Compound; Space group; Theory; Result
BeSiSb2; I-42d; SCAN+rVV10; "volume of the conventional unit cell 389.3 Å³; number of formula units Z 4; volume per atom 24.33 Å³"
YSbO4; P2/c; DFT (LDA); volume of the conventional unit cell (Z = 2) 144.6 Å³
BeCuSi; F-43m; DFT-r2SCAN; "volume of the conventional unit cell 149.8 Å³; number of formula units Z 4; volume per atom 12.48 Å³"
La3NAs2; Immm; DFT-r2SCAN; "volume of the conventional unit cell (12 atoms) 310.6 Å³; volume per atom 25.88 Å³"